DFT results

We ran r2SCAN+U on triclinic Ca3Fe4V6O24 (P-1) and found that its magnetization M is 0.00 Bohr magnetons per atom.
When monoclinic CuMoO3F2 (P2_1/m) is calculated with r2SCAN+U, the TN is 6.8 K, the T_ord (mean field) is 9.1 K, the TCW is 0.43 K, the spin-wave bandwidth is 7.1 meV, the maximum magnon propagation speed is 2.2 km s⁻¹ and the velocity of the slowest spin waves is 0.64 km s⁻¹.
We ran PET-OMat-S (machine-learned potential) on tetragonal Pb2CaNAs (P4/mmm) (remark: without LO-TO splitting) and found that its highest optical phonon frequency at Γ is 371 1/cm.
When tetragonal ordered CaMg0.5Zn0.5 (P4/mmm) is calculated with DFT (r2SCAN), the Re(ε) at 633 nm is -3.5 and the imaginary part of the relative permittivity at 633 nm is 10.
We ran r2SCAN+rVV10 on tetragonal TlCuSe (P4/nmm) and found that its mean vibrational frequency is 84 1/cm, its Debye temperature from the mean lattice vibrational frequency is 161 K, its maximum phonon gap is 9 1/cm, its zero-point energy is 15.6 meV per atom and its specific heat cv at 298 K is 0.212 J/(g K).
When tetragonal CaIr2Si2 (P4/nmm) is calculated with DFT (r2SCAN), the Re(ε) at 633 nm is -3.6 and the imaginary part of the relative permittivity at 633 nm is 15.
When Ba6Mn5O15 (R32) is calculated with hybrid DFT (HSE06), the theoretical band gap is 2.77 eV.
When In substituting for Sc in Sc2S3 (R-3c) (1 in 16) is calculated with LAK, the theoretical largest energy gap near the Fermi level is 2.076 eV and the theoretical ε(lowest unoccupied) − ε(highest occupied) is 2.076 eV. As measured, undoped Sc2S3 (Fddd) has a band gap of 2.8 eV.
We ran DFT (r2SCAN) on WPt6Zn (P4/mmm) and found that its NN Pt–Pt separation is 2.74 Å, its nearest-neighbour W–Pt distance is 2.74 Å and its nearest-neighbour Pt–Zn distance is 2.78 Å.
When tetragonal Pb3SnTe4 (P4/mmm) is calculated with r2SCAN + SOC (remark: The undoped crystal's own electrons and holes change the coefficient by 10 μV/K or more up to 10¹⁹ per cm³ at 300 K, up to 10¹⁹ at 600 K and up to 10²⁰ at 900 K, and the second set's often at heavier doping and lower temperature too. Those values, of which some even have their sign reversed, hang on the gap, and on giving electrons and holes the same relaxation time. r2SCAN usually makes a gap too narrow. HSE06 gives these bands a gap of 0.06 eV), the intrinsic Saa(300 K) is -27 μV/K, the intrinsic Saa(600 K) is -18 μV/K, the intrinsic Saa(900 K) is -13 μV/K, the intrinsic Seebeck coefficient along the c axis at 300 K is 1 μV/K, the intrinsic Seebeck coefficient along the c axis at 600 K is -2 μV/K and the intrinsic Seebeck coefficient along the c axis at 900 K is -7 μV/K.
We ran r2SCAN+rVV10 on monoclinic C15H10F2N2O5 (Pc) and found that its average volume per atom is 9.5 Å³ per atom.
When Fm-3m HoAs(100) on Fm-3m MgO(100), fit 2 is calculated with r2SCAN+rVV10 with HSE06 band edges (remark: this method failed a lab check: a barrier's change between two metals on one substrate; 4f levels left out), the ΦBn is 3.54 eV and the ΦBp is 3.15 eV.